First-principles data

chalcopyrite silver gallium selenide, uniaxial strain ∥ [110]: +1.6% / r2SCAN / lowest ω$_{opt}$(Γ) (< 0 if imaginary): 24.44 1/cm
dimolybdenum nitride (Mo$_2$N) (space group P$\bar{3}$1m) / HSE06 / lowest ω$_{opt}$(Γ) (< 0 if imaginary): 137.7 1/cm
NiTi (space group P2$_1$/m) / HSE06 / lowest ω$_{opt}$(Γ) (< 0 if imaginary): 162.4 1/cm
YSc$_3$In$_2$N$_6$ (space group P3m1), (10$\bar{1}$0) biaxial strain, ε = +4.5% / PBEsol / lowest ω$_{opt}$(Γ) (< 0 if imaginary): 49.38 1/cm
YCu$_4$Si$_2$ (space group I4/mmm) / PBEsol / lowest ω$_{opt}$(Γ) (< 0 if imaginary): 42.03 1/cm
Sr$_2$PdH$_4$ (space group I4/mmm) / PET-MAD-S 1.6 (machine-learned potential) / lowest ω$_{opt}$(Γ) (< 0 if imaginary): 94.39 1/cm
ZnIn$_3$AsS$_4$ (space group P1) / PBEsol / lowest ω$_{opt}$(Γ) (< 0 if imaginary): 65.91 1/cm
Li$_2$InGaS$_4$ (space group I$\bar{4}$) / r2SCAN / lowest ω$_{opt}$(Γ) (< 0 if imaginary): 102.2 1/cm
silicon carbide (SiC) (space group P3m1), under uniaxial strain of +3% in the [11$\bar{2}$0] direction, other dimensions fixed / non-SCC DFTB (tight binding) / lowest ω$_{opt}$(Γ) (< 0 if imaginary): 161.3 1/cm
BaMgAl$_3$ (space group I$\bar{4}$m2) / PET-OMAD-S (machine-learned potential) / lowest ω$_{opt}$(Γ) (< 0 if imaginary): 108.3 1/cm
Be$_2$Al$_2$Si$_2$P$_5$N (space group P1) / PBEsol / lowest ω$_{opt}$(Γ) (< 0 if imaginary): 116.7 1/cm
MnCoPtNi (space group Pmmm), (001) biaxial strain, ε = -1.5% / r2SCAN / lowest ω$_{opt}$(Γ) (< 0 if imaginary): 148.0 1/cm
MoCu$_6$Zn (space group P4/mmm) / r2SCAN / lowest ω$_{opt}$(Γ) (< 0 if imaginary): 125.6 1/cm
Ti$_3$WAl$_2$ (space group P4/mmm) / PBEsol / lowest ω$_{opt}$(Γ) (< 0 if imaginary): 144.4 1/cm
Mg$_2$Al$_2$S$_2$Se$_3$ (space group P$\bar{3}$m1), uniaxial strain ∥ [1$\bar{1}$00]: -3% / HSE06+D3 / lowest ω$_{opt}$(Γ) (< 0 if imaginary): 35.55 1/cm
Cs$_2$Sr$_2$PBi (space group P4mm), (100) biaxial strain, ε = -1.5% / r2SCAN / lowest ω$_{opt}$(Γ) (< 0 if imaginary): 24.81 1/cm / average high-frequency dielectric constant: 5.752 / n$_{avg}$ (long-wavelength limit, mean over directions): 2.398
ScGa$_2$AlO$_6$ (space group R$\bar{3}$) / HSE06 / lowest ω$_{opt}$(Γ) (< 0 if imaginary): 144.7 1/cm
strontium dialuminate (SrAl$_4$O$_7$) (space group C2/c), +2% (001) biaxial strain, out-of-plane dimension fixed / r2SCAN / lowest ω$_{opt}$(Γ) (< 0 if imaginary): 97.29 1/cm / average high-frequency dielectric constant: 2.642 / n$_{avg}$ (long-wavelength limit, mean over directions): 1.625; vs observed: unstrained SrAl4O7 (C2/c): refractive index 1.614 (at 589 nm, least principal value)
Lu$_2$CrO$_6$ (space group I$\bar{4}$2m), [110], [001] shear strain component = +3% / PBEsol / lowest ω$_{opt}$(Γ) (< 0 if imaginary): 72.61 1/cm / average high-frequency dielectric constant: 4.691 / n$_{avg}$ (long-wavelength limit, mean over directions): 2.166
Y$_2$CoPtB (space group P4/mmm), (110) biaxial strain, ε = -1.5% / MACE-MPA-0 (machine-learned potential) / lowest ω$_{opt}$(Γ) (< 0 if imaginary): -53.32 1/cm
FeSi (space group P6/mmm), on the lattice of FeGe / HISS (remark: doubtful) / lowest ω$_{opt}$(Γ) (< 0 if imaginary): 144.0 1/cm
Au1 F6 Y1 (space group R-3, no. 148) / PBEsol / lowest ω$_{opt}$(Γ) (< 0 if imaginary): -102.6 1/cm
TaCoCu$_4$ (space group F$\bar{4}$3m), in the TaIrCu$_4$ lattice / r2SCAN (remark: doubtful: the cells may be in different spin or electronic states, so their differences needn't come from the stated change) / lowest ω$_{opt}$(Γ) (< 0 if imaginary): 89.18 1/cm
alpha-germanium telluride (space group R3m), pressurized to 1.5 GPa / PBEsol / lowest ω$_{opt}$(Γ) (< 0 if imaginary): 70.02 1/cm / c-axis κ$_{lat}$ at 300 K: 4.886 W/(m K); vs observed: GeTe (rhombohedral, R3m): thermal conductivity 8 W/(m K) (300 K, total, p-type with high carrier concentration)